Within rev-vdW-DF2, lithium metathioborate (LiBS₂) (space group No. 122) is found to have an enthalpy of formation of -0.9 eV per atom.
Within r2SCAN meta-GGA, Pb3V2O7 (space group I4/mmm) is found to have an enthalpy of formation of -2.0 eV per atom.